Computed values

r2SCAN+rVV10 gives F-43m SiGe(110) on P-4m2 Ga2AsP(100) [zincblende (110)] a work of separation W_sep of 2.55 J m⁻², a closest atomic contact across the interface of 2.29 angstrom and an interfacial dipole of 0.17 eV.
r2SCAN+rVV10 predicts that tetragonal La2O2Te(102) deposited on trigonal La2O2Se(01-11) has an ideal work of separation of 0.79 J m⁻², a minimum distance across the interface d_min of 2.45 angstrom and an interfacial dipole of -0.14 eV.
r2SCAN+rVV10 gives hexagonal Ru(10-10) deposited on grossite CaAl4O7(100) (remark: this method failed a lab check: work of separation) an ideal work of separation of 1.41 J m⁻².
r2SCAN+rVV10 gives tetragonal InGaAs2(001) [zincblende (100)] deposited on rhombohedral LaCuO2(01-12) an ideal work of separation of 0.89 J m⁻², a minimum distance across the interface d_min of 1.94 angstrom and an interfacial dipole of 1.64 eV.
r2SCAN+rVV10 predicts that cubic MgSe(100) deposited on cubic LaN(100), fit 2 has an ideal work of separation of 0.614 J m⁻², a minimum distance across the interface d_min of 2.08 angstrom and an interfacial dipole of 1.23 eV.
r2SCAN+rVV10 predicts that TiSi2(010) [Cmcm] deposited on hexagonal Ti(0001) has an ideal work of separation of 5.07 J m⁻², a minimum distance across the interface d_min of 2.61 angstrom and a work function of the film minus that of the substrate of 0.598 eV.
r2SCAN+rVV10 predicts that orthorhombic P(010) deposited on rhombohedral CuInO2(01-12) has an ideal work of separation of 0.49 J m⁻², a minimum distance across the interface d_min of 2.77 angstrom and an interfacial dipole of -0.13 eV.
r2SCAN+rVV10 gives Fm-3m VH2(111) on Fm-3m Au(111) an ideal work of separation of 2.00 J m⁻², a minimum distance across the interface d_min of 2.47 angstrom and a work function of the film minus that of the substrate of -0.703 eV.
r2SCAN+rVV10 gives orthorhombic La3TaO7(001) deposited on cubic AlP(110) an ideal work of separation of 1.85 J m⁻², a minimum distance across the interface d_min of 1.80 angstrom and an interfacial dipole of -2.37 eV.
r2SCAN+rVV10 gives tetragonal InGaSb2(112) [zincblende (110)] deposited on B3 AlSb(110) a work of separation W_sep of 1.36 J m⁻², a closest atomic contact across the interface of 2.65 angstrom and an interfacial dipole of -0.04 eV.
r2SCAN+rVV10 predicts that MAX-phase Ti2GaN(0001) deposited on monoclinic Ga2Se3(010) (remark: this method failed a lab check: work of separation) has an ideal work of separation of 2.68 J m⁻².
r2SCAN+rVV10 predicts that tetragonal Ti2N(110) deposited on cubic GeTe(111) (remark: this method failed a lab check: work of separation) has an ideal work of separation of 3.24 J m⁻².
r2SCAN+rVV10 gives TiN(001) on CeO2(110) (fluorite structure) (remark: this method failed a lab check: a work of adhesion's change between two substrates) an ideal work of separation of 1.97 J m⁻², a work of adhesion (capped at twice the metal surface energy) of 1.97 J m⁻² and an equilibrium wetting angle θeq of 84 deg.
r2SCAN+rVV10 predicts that Fm-3m CeO2(111) on P-3m1 BaMg2P2(0001) has an ideal work of separation of 0.842 J m⁻², a minimum distance across the interface d_min of 2.04 angstrom and an interfacial dipole of 0.470 eV.
r2SCAN+rVV10 predicts that hexagonal TaS2(0001) deposited on hexagonal Hf(0001), fit 2 has an ideal work of separation of 4.80 J m⁻², a minimum distance across the interface d_min of 2.58 angstrom and a work function of the film minus that of the substrate of 1.40 eV.
r2SCAN+rVV10 gives P213 CoSi(110) on Cmcm La3TaO7(001) (remark: this method failed a lab check: work of separation) an ideal work of separation of 1.23 J m⁻².
r2SCAN+rVV10 predicts that tetragonal Co2B(101) deposited on cubic GaP(110) (remark: this method failed a lab check: work of separation) has an ideal work of separation of 2.35 J m⁻².
r2SCAN+rVV10 gives P6/mmm MgB2(10-10) on I-42m Zr3GeO8(101) (remark: this method failed a lab check: work of separation) an ideal work of separation of 2.24 J m⁻².
r2SCAN+rVV10 gives the CoAl(110)/SrF2(111) interface (remark: this method failed a lab check: a work of adhesion's change between two substrates) an ideal work of separation of 0.440 J m⁻², a work of adhesion (capped at twice the metal surface energy) of 0.442 J m⁻² and an equilibrium wetting angle θeq of 147 deg.
r2SCAN+rVV10 predicts that hexagonal HfB2(10-11) deposited on tetragonal Cu2ZnSiTe4(103) (remark: this method failed a lab check: work of separation) has an ideal work of separation of 1.58 J m⁻².
r2SCAN+rVV10 predicts that monoclinic HfSe3(10-1) deposited on rhombohedral InF3(10-14) has an ideal work of separation of 0.810 J m⁻², a minimum distance across the interface d_min of 2.07 angstrom and an interfacial dipole of -0.487 eV.
r2SCAN+rVV10 gives cubic PbF2(110) deposited on hexagonal MoSe2(0001) an ideal work of separation of 0.263 J m⁻², a minimum distance across the interface d_min of 3.37 angstrom and an interfacial dipole of 0.0590 eV.
r2SCAN+rVV10 gives Pnma SrCaSi(001) on C2/c Bi2Se3O10(100) an ideal work of separation of 0.91 J m⁻², a minimum distance across the interface d_min of 2.33 angstrom and an interfacial dipole of -2.16 eV.
r2SCAN+rVV10 predicts that rhombohedral Sb2Te3(0001) deposited on hexagonal MoTe2(0001) has an ideal work of separation of 0.285 J m⁻², a minimum distance across the interface d_min of 3.77 angstrom and an interfacial dipole of 0.00910 eV.